Computed values

compound	space group	system	method	remark	result
CuBa2S2Br2	I4/mmm	-	r2SCAN+rVV10	-	average volume per atom 27.0 Å3/atom
In2Cu2SO3	Cm	-	PBEsol	doubtful: the cells may differ in a second way, such as a distortion that only some of them made, so their differences needn't come from the stated change	compression modulus 85 GPa
NbZrSi	I4/mmm	-	r2SCAN	-	ρ × λ (worst axis) 20.5 ×10⁻¹⁶ Ω m²
Zr2C3	Cmcm	-	r2SCAN+rVV10	-	formation energy from the elements -0.23 eV/atom
Sn5InCo3	P6/mmm	-	r2SCAN	-	magnitude of e²qQ/h at the In site 26.4 MHz; highest In NQR frequency 4.25 MHz
scheelite-type VTmO4	-	-	r2SCAN	-	density 6.93 g/cm³; signed distance to the hull of all other phases (positive above) 23 meV per atom
Sc2TiO5	Cmcm	(110) surface	r2SCAN	-	surface energy per unit area 0.88 J m⁻²
chalcopyrite GaCuSe2	-	-	HSE06 + SOC	-	Seebeck tensor component Saa at 900 K without doping -495 uV/K; intrinsic c-axis thermopower at 900 K -480 uV/K